BiBO3 in P2/c was studied in DFT-r2SCAN, where its mean net atomic charge of Bi from Bader analysis equals 2.07 e, its mean net atomic charge of B from Bader analysis equals 2.41 e and its mean net atomic charge of O from Bader analysis equals -1.49 e. WMoGeSi3 in Amm2 was studied in PET-MAD-S 1.6 (machine-learned potential), where its compression modulus equals 191 GPa. Within DFT-r2SCAN, a (10-10)-oriented ReB2-type WB2 surface in P63/mmc is found to have a work function of 4.35 eV. Rb2Tl3AgBr6 in C2/m was studied in r2SCAN+rVV10, where its mean net atomic charge of Rb from Bader analysis equals 0.83 e, its mean net atomic charge of Tl from Bader analysis equals 0.66 e, its mean net atomic charge of Ag from Bader analysis equals 0.53 e and its mean net atomic charge of Br from Bader analysis equals -0.69 e. Within r2SCAN+rVV10, Ge28Sb3 in R3m is found to have a volume of 23.6 Å³/atom. Mg on Ga's site in Ca6GaN5 in P63/mcm was studied in r2SCAN with HSE06 band edges (remark: further charges may be stable), where its (0/-1) acceptor level above the valence band equals 0.63 eV and its (0/-1) acceptor level below the conduction band equals 1.00 eV. PoSe2 in P-3m1 was studied in HSE06+D3, where its theoretical minimum direct energy gap equals 0.60 eV, its mass per unit volume equals 7.47 g/cm3 and its ΔE vs. competing phases equals -64 meV atom⁻¹. a PaIr3(100) contact to SrTiO3(100) was studied in r2SCAN+rVV10 with HSE06 band edges (remark: this method failed a lab check: a barrier's change between two metals on one substrate), where its n-type Schottky barrier equals 0.572 eV and its p-type Schottky barrier equals 2.76 eV. Within r2SCAN+rVV10 with HSE06 band edges, Fm-3m Rb2SnCl6(100) on I23 Bi12SiO20(100) is found to have an E_v(Rb2SnCl6) - E_v(Bi12SiO20) of -0.95 eV. Within optB86b-vdW, LaPdAuSn2 in P4/nmm (+0.75% [110] uniaxial strain) is found to have a density of states N(E) averaged over approximately E_F ± 0.2 eV of 0.427 states/eV per atom. BaCO3 in Cmcm was studied in DFT-r2SCAN, where its rigidity modulus equals 19 GPa and its modulus of elasticity equals 51 GPa. Cu6GeSi in P4/mmm was studied in DFT-r2SCAN, where its real relative permittivity (n² − k²) at 633 nm equals -19 and its Im(ε) at 633 nm equals 6.8.